H1 K1 O8 P2 Zr1 [P2/c, #13]
functional: r2SCAN
energy above hull (E_hull): 5 meV/atom
cohesive energy per atom: 5.61 eV/atom
theoretical density: 2.83 g/cc

Mo1 N2 Ti2 Zr1 [P2/m, #10], neutral hydrogen at an interstitial site (H_i), simulation box of 24 atoms
functional: r2SCAN
density of electronic states g(E) within roughly 0.4 eV on either side of the Fermi level: 0.431 states/eV per atom